Calculated properties

TiSb2 (titanium diantimonide) (C2/m) was studied in DFT-r2SCAN, where its reflectance (450 nm) equals 50 %, its reflectance (550 nm) equals 51 %, its reflectance (633 nm) equals 50 % and its reflectance (650 nm) equals 50 %.
Zr2Ti3Ir (P63/mmc) was studied in DFT-r2SCAN, where its reflectance (450 nm) equals 49 %, its reflectance (550 nm) equals 53 %, its reflectance (633 nm) equals 62 % and its reflectance (650 nm) equals 64 %.
Within DFT-r2SCAN, Ga3Ge (I4/mmm) is found to have a reflectance (450 nm) of 89 %, a reflectance (550 nm) of 89 %, a reflectance (633 nm) of 86 % and a reflectance (650 nm) of 86 %.
Within DFT-r2SCAN, Al2AuCu6 (P-1) is found to have a reflectance (450 nm) of 50 %, a reflectance (550 nm) of 53 %, a reflectance (633 nm) of 83 % and a reflectance (650 nm) of 85 %.
As12CaIr4 (Im-3) was studied in DFT-r2SCAN, where its reflectance (450 nm) equals 47 %, its reflectance (550 nm) equals 48 %, its reflectance (633 nm) equals 43 % and its reflectance (650 nm) equals 42 %.
C14 Fe2Hf was studied in DFT-r2SCAN, where its reflectance (450 nm) equals 54 %, its reflectance (550 nm) equals 60 %, its reflectance (633 nm) equals 59 % and its reflectance (650 nm) equals 59 %.
Within DFT-r2SCAN, AgPdPt2 (R-3m) is found to have a reflectance (450 nm) of 63 %, a reflectance (550 nm) of 67 %, a reflectance (633 nm) of 70 % and a reflectance (650 nm) of 71 %.
In5Mg4 (I4/mmm) was studied in DFT-r2SCAN, where its reflectance (450 nm) equals 89 %, its reflectance (550 nm) equals 89 %, its reflectance (633 nm) equals 89 % and its reflectance (650 nm) equals 89 %.
Within r2SCAN+rVV10, Sn2BiSb (R-3m) is found to have a reflectance (450 nm) of 89 %, a reflectance (550 nm) of 89 %, a reflectance (633 nm) of 89 % and a reflectance (650 nm) of 89 %.
Within DFT-r2SCAN, Ga3Pt4Zn4 (Immm) is found to have a reflectance (450 nm) of 49 %, a reflectance (550 nm) of 50 %, a reflectance (633 nm) of 55 % and a reflectance (650 nm) of 56 %.
Within DFT-r2SCAN, Au4Zn (I4/m) is found to have a reflectance (450 nm) of 42 %, a reflectance (550 nm) of 75 %, a reflectance (633 nm) of 90 % and a reflectance (650 nm) of 91 %.
As3La2Ni4Sn (P-4m2) was studied in DFT-r2SCAN, where its reflectance (450 nm) equals 41 %, its reflectance (550 nm) equals 45 %, its reflectance (633 nm) equals 47 % and its reflectance (650 nm) equals 47 %.
Bi2Pt3Sn (Cmcm) was studied in DFT-r2SCAN, where its reflectance (450 nm) equals 59 %, its reflectance (550 nm) equals 68 %, its reflectance (633 nm) equals 72 % and its reflectance (650 nm) equals 72 %.
Ru2W (C2/m) was studied in DFT-r2SCAN, where its reflectance (450 nm) equals 63 %, its reflectance (550 nm) equals 67 %, its reflectance (633 nm) equals 65 % and its reflectance (650 nm) equals 65 %.
Within DFT-r2SCAN, Pd5Pt4 (I4/mmm) is found to have a reflectance (450 nm) of 70 %, a reflectance (550 nm) of 78 %, a reflectance (633 nm) of 80 % and a reflectance (650 nm) of 80 %.
Within DFT-r2SCAN, Ca3PtSn3Ge2 (P-62m) is found to have a reflectance (450 nm) of 54 %, a reflectance (550 nm) of 56 %, a reflectance (633 nm) of 57 % and a reflectance (650 nm) of 56 %.
Within DFT-r2SCAN, Ag2CuLa2 (Amm2) is found to have a reflectance (450 nm) of 41 %, a reflectance (550 nm) of 56 %, a reflectance (633 nm) of 66 % and a reflectance (650 nm) of 68 %.
CoCrN2 (I-42d) was studied in DFT-r2SCAN, where its reflectance (450 nm) equals 42 %, its reflectance (550 nm) equals 43 %, its reflectance (633 nm) equals 41 % and its reflectance (650 nm) equals 41 %.
NSbTi3 (Cmcm) was studied in DFT-r2SCAN, where its reflectance (450 nm) equals 44 %, its reflectance (550 nm) equals 48 %, its reflectance (633 nm) equals 52 % and its reflectance (650 nm) equals 53 %.
Ba2Au6GeSi (C2/m) was studied in DFT-r2SCAN, where its reflectance (450 nm) equals 51 %, its reflectance (550 nm) equals 54 %, its reflectance (633 nm) equals 59 % and its reflectance (650 nm) equals 59 %.
Within DFT-r2SCAN, AgEuO4Ti (Pbcm) is found to have a reflectance (450 nm) of 19 %, a reflectance (550 nm) of 17 %, a reflectance (633 nm) of 17 % and a reflectance (650 nm) of 17 %.
Within DFT-r2SCAN, PdRh3 (P4/mmm) is found to have a reflectance (450 nm) of 77 %, a reflectance (550 nm) of 80 %, a reflectance (633 nm) of 82 % and a reflectance (650 nm) of 82 %.
Within DFT-r2SCAN, Ga2Ge3La3 (Cmcm) is found to have a reflectance (450 nm) of 50 %, a reflectance (550 nm) of 49 %, a reflectance (633 nm) of 49 % and a reflectance (650 nm) of 49 %.
Within DFT-r2SCAN, BiHf2P (R3m) is found to have a reflectance (450 nm) of 48 %, a reflectance (550 nm) of 52 %, a reflectance (633 nm) of 51 % and a reflectance (650 nm) of 51 %.